First-principles data

r2SCAN gives hexagonal hafnium bismuth arsenide (Hf2BiAs) in P63/mmc a N(EF) of 0.24 per eV per atom.
r2SCAN predicts that hexagonal intermetallic Na3Pd3In2 in P-62m has a N(EF) of 0.39 per eV per atom.
r2SCAN predicts that hexagonal palladium tin antimonide (Pd6SnSb2) in P-62m has a N(EF) of 0.32 per eV per atom.
r2SCAN gives orthorhombic intermetallic YSc2Mg2 in Cmcm a N(EF) of 0.98 per eV per atom.